Computed values

According to SOGGA, cubic InFeIr2 (#225) has a conventional cell volume of 236.4 Å³ and a number of formula units Z of 4.